r2SCAN+rVV10 run on Ta4SiTe4 (P4/mcc) finished: unit-cell volume (Z = 2) = 532.6 Å³